Computed values

V2Fe2Co (Cmcm, no. 63) by DFT (r2SCAN) => V 3d orbital occupancy per atom 4.0, band center ε_3d − EF of occupied V states -2.35 eV, Fe 3d orbital occupancy per atom 6.7, band center ε_3d − EF of occupied Fe states -2.84 eV, Co 3d orbital occupancy per atom 7.7, band center ε_3d − EF of occupied Co states -3.13 eV
ScInTeO6 (P-31c) by DFT (r2SCAN) => Te 5s orbital occupancy per atom 0.7, centre of gravity of the occupied Te 5s states with respect to the top of the valence band -9.05 eV, Te 5p orbital occupancy per atom 1.2, centre of gravity of the occupied Te 5p states with respect to the top of the valence band -5.11 eV, O 2p orbital occupancy per atom 5.0, centre of gravity of the occupied O 2p states with respect to the top of the valence band -2.15 eV
Nb4AuC2 (Cmcm, no. 63) by DFT (r2SCAN) => Nb 4d orbital occupancy per atom 4.1, band center ε_4d − EF of occupied Nb states -3.11 eV, Au 5d orbital occupancy per atom 9.4, band center ε_5d − EF of occupied Au states -5.61 eV, C 2p orbital occupancy per atom 3.2, band center ε_2p − EF of occupied C states -4.30 eV
Pd8Sb2P (C2/m, no. 12) by DFT (r2SCAN) => P 3p orbital occupancy per atom 3.5, band center ε_3p − EF of occupied P states -5.35 eV
BaHoFe4O7 (P1, no. 1) by r²SCAN+U => Ba 5p orbital occupancy per atom 5.9, centre of gravity of the occupied Ba 5p states with respect to the top of the valence band -12.84 eV, Ho 5d orbital occupancy per atom 1.2, centre of gravity of the occupied Ho 5d states with respect to the top of the valence band -4.52 eV, Fe 3d orbital occupancy per atom 6.1, centre of gravity of the occupied Fe 3d states with respect to the top of the valence band -4.44 eV
Ag2Mo3O9(SeO3) (P21/c, no. 14) by DFT (r2SCAN) => Ag 4d orbital occupancy per atom 9.8, centre of gravity of the occupied Ag 4d states with respect to the top of the valence band -1.34 eV, Mo 4d orbital occupancy per atom 3.4, centre of gravity of the occupied Mo 4d states with respect to the top of the valence band -5.28 eV, Se 4p orbital occupancy per atom 2.1, centre of gravity of the occupied Se 4p states with respect to the top of the valence band -5.45 eV
pseudowollastonite-type barium germanate by DFT (r2SCAN) => O 2p orbital occupancy per atom 5.2, centre of gravity of the occupied O 2p states with respect to the top of the valence band -1.52 eV
LaCuSi (P-6m2, no. 187) by DFT (r2SCAN) => Si 3p orbital occupancy per atom 3.3, band center ε_3p − EF of occupied Si states -2.18 eV